First-principles data

- Y3Pt12Ga (P4/mmm): r²SCAN unit cell volume 266.2 Å³, number of formula units Z 1
- Sr2TlIO6 (R3): r²SCAN conventional cell volume (hexagonal axes, 30 atoms) 513.4 Å³
- ZrPtGe (F4̄3m, no. 216): PET-MAD-S 1.6 (machine-learned potential) unit cell volume (12 atoms) 235.3 Å³
- BaAuH₃ (Pm3̄m, no. 221): r²SCAN unit cell volume (5 atoms) 67.70 Å³, volume per atom 13.54 Å³
- Ag₃BiS₂Te₂ (C2, no. 5): PBEsol unit cell volume (Z = 2) 448.0 Å³
- IrNi3SiGe3 (Pm): PBEsol volume of the conventional unit cell (Z = 1) 107.4 Å³
- Na₃CuBr₄ (P4̄3m, no. 215): PW91 unit cell volume 252.4 Å³, number of formula units Z 1
- Co₂PtS₃ (P4₂/mmc, no. 131): r2SCAN+rVV10 volume of the unit cell (12 atoms) 213.6 Å³, volume per atom 17.80 Å³
- Ca₆SeS₅ (P6̄2m, no. 189): r²SCAN conventional cell volume 286.9 Å³, number of formula units Z 1
- Y₂AsBi (P4/nmm, no. 129): LDA volume of the unit cell (8 atoms) 237.1 Å³
- CoTe₃ (P2₁/c, no. 14): r2SCAN+rVV10 volume of the unit cell (Z = 8) 758.4 Å³
- Z-phase TaCrN: HISS unit-cell volume (6 atoms) 64.77 Å³
- SiWO₅ (I4mm, no. 107): PBEsol unit cell volume (14 atoms) 206.3 Å³
- U₂Ni₂In (P4/mbm, no. 127): LDA volume of the unit cell (Z = 2) 177.1 Å³
- Sc8As4Se3 (C2/m): r²SCAN conventional cell volume (30 atoms) 639.6 Å³
- Dy₆Ni₁₆Ge₇ (Fm3̄m, no. 225): r²SCAN unit-cell volume 1662 Å³, number of atoms in the cell 116, volume per atom 14.33 Å³
- MgZnSe2 (R3m): r²SCAN volume of the unit cell (hexagonal axes) 293.2 Å³, number of formula units Z 3
- MgGa₂SiO₆ (R3, no. 146): r²SCAN unit cell volume (hexagonal axes, 30 atoms) 275.0 Å³
- Mg2Cd2ZnS5 (Imm2): r²SCAN unit cell volume 461.0 Å³, number of formula units Z 2, volume per atom 23.05 Å³
- PdUCl6 (C2/m): r2SCAN+rVV10 conventional cell volume (16 atoms) 415.7 Å³
- GaAlNSb (P6̄m2, no. 187): PBE unit cell volume (4 atoms) 83.94 Å³
- Cd₃SSeTe (Cm, no. 8): PET-MAD-S 1.6 (machine-learned potential) conventional cell volume 354.9 Å³, number of formula units Z 2
- titanium dioxide (anatase): PBE unit-cell volume 140.6 Å³, number of atoms in the cell 12
- Al2Te3 (Cc): LDA unit-cell volume 611.6 Å³, number of formula units Z 4
- NaLiSe (F4̄3m, no. 216): PBE volume of the unit cell 273.7 Å³, number of formula units Z 4
- Zr₈FeNiCo₂ (P422, no. 89): PET-OMat-S (machine-learned potential) unit-cell volume 222.9 Å³, number of formula units Z 1, volume per atom 18.57 Å³
- cubic germanium telluride (Fm3̄m, no. 225): PBE volume of the unit cell (8 atoms) 217.3 Å³, volume per atom 27.17 Å³
- FrAuSiS₃ (C2/m, no. 12): r2SCAN+rVV10 volume of the unit cell (24 atoms) 686.2 Å³
- BaSrMg₂ (Fm3̄m, no. 225): r²SCAN volume of the conventional unit cell 630.6 Å³, number of atoms in the cell 16
- V₃Mn₅NiGa₃ (I4̄m2, no. 119): r²SCAN unit cell volume 323.0 Å³, number of atoms in the cell 24
- Ca₂Cu₃AlGe₄ (P4̄m2, no. 115): PBEsol unit cell volume (10 atoms) 174.8 Å³, volume per atom 17.48 Å³
- BaAg₂TiS₄ (I4̄2m, no. 121): r²SCAN unit-cell volume 385.8 Å³, number of formula units Z 2